DFT results

O4 Si1 Zr1 (C2) was studied in PET-OMat-S (machine-learned potential), where its cell volume equals 403.1 Å³ and its number of atoms in the cell equals 24.

Within MACE-MPA-0 (machine-learned potential), Co1 P1 W1 (Pnma) is found to have a cell volume of 143.6 Å³ and a number of atoms in the cell of 12.

Within GGA-PBEsol, K1 Lu1 S2 (R3̄m) is found to have a cell volume (hexagonal axes) of 288.1 Å³ and a number of atoms in the cell of 12.

In3 Mg1 (I4/mmm) was studied in SevenNet-l3i5 (machine-learned potential), where its cell volume (Z = 2) equals 206.1 Å³ and its volume per atom equals 25.76 Å³.